Simulation summary

trigonal Mg2CdO3 (P-3m1, #164)
functional: r2SCAN
specific heat at constant volume at 298 K: 0.572 J/(g K)

rhombohedral SbI3
functional: r²SCAN+rVV10
specific heat at constant volume at 298 K: 0.196 J/(g K)

Cu2GaAlS4 (I-42m)
functional: r2SCAN
specific heat at constant volume at 298 K: 0.499 J/(g K)

tetragonal Rb2HgO2 (I4/mmm, #139)
functional: r2SCAN
specific heat at constant volume at 298 K: 0.280 J/(g K)

tetragonal GaAlSb2 (P-4m2, #115)
functional: r²SCAN+rVV10
specific heat at constant volume at 298 K: 0.273 J/(g K)

ZnAl2SeS3 (P1)
functional: r2SCAN
specific heat at constant volume at 298 K: 0.514 J/(g K)

monoclinic C7H7CoNO6 (C2/c, #15)
functional: r²SCAN+rVV10
specific heat at constant volume at 298 K: 0.937 J/(g K)

ZnFeSi2O6 (C2/c)
functional: r²SCAN+U
specific heat at constant volume at 298 K: 0.614 J/(g K)

monoclinic Ba2In2O5 (C2/m, #12)
functional: r2SCAN
specific heat at constant volume at 298 K: 0.329 J/(g K)

rhombohedral Ca2TeSe (R-3m, #166)
functional: r²SCAN+rVV10
specific heat at constant volume at 298 K: 0.334 J/(g K)

Sn2MoF8 (P-1)
functional: r²SCAN+U+rVV10
specific heat at constant volume at 298 K: 0.491 J/(g K)

orthorhombic Nd3TaO7 (C2221, #20)
functional: r2SCAN
specific heat at constant volume at 298 K: 0.305 J/(g K)

orthorhombic Ca2CuF6 (Cmce, #64)
functional: r2SCAN
specific heat at constant volume at 298 K: 0.749 J/(g K)

orthorhombic Cs2Al2As2O7 (Imm2, #44)
functional: r2SCAN
specific heat at constant volume at 298 K: 0.417 J/(g K)

Na3Ca3GaP4 (P63mc)
functional: r2SCAN
specific heat at constant volume at 298 K: 0.665 J/(g K)

monoclinic ZnMnIn4S8 (Cm, #8)
functional: r²SCAN+rVV10
specific heat at constant volume at 298 K: 0.381 J/(g K)

monoclinic Cs3GaSe3 (P21/c, #14)
functional: r²SCAN+rVV10
specific heat at constant volume at 298 K: 0.241 J/(g K)

tetragonal Eu2BrClF2 (P4mm, #99)
functional: r2SCAN
specific heat at constant volume at 298 K: 0.309 J/(g K)